Calculated properties

When Zr2Ga2Al in Fdd2, #43 is calculated with DFT (r2SCAN), the g(EF) is 0.52 per eV per atom.
We ran DFT (r2SCAN) on Y2Ir5InB2 in P4/mbm and found that its g(EF) is 0.23 per eV per atom.
We ran DFT (r2SCAN) on Hf3Co4Zn in R-3m, #166 and found that its g(EF) is 0.33 per eV per atom.
When rock-salt ScSe in Fm-3m is calculated with DFT (r2SCAN), the g(EF) is 0.60 per eV per atom.
We ran DFT (r2SCAN) on Mg4RhAu2 in R-3m, #166 and found that its g(EF) is 0.38 per eV per atom.
When MnCu5In2 in P4/mmm, #123 is calculated with DFT (r2SCAN), the g(EF) is 0.25 per eV per atom.
We ran DFT (r2SCAN) on Hf4Ir7Ge6 in Im-3m, #229 and found that its g(EF) is 0.19 per eV per atom.
When MoCoNi4 in C2/m, #12 is calculated with DFT (r2SCAN), the g(EF) is 0.65 per eV per atom.